First-principles data

According to diffusion Monte Carlo on cohesion (with LDA's fixed nodes, against r2SCAN), AlBO₃ (C2/c) has a diffusion Monte Carlo correction to the cohesive energy of -0.01 eV atom⁻¹.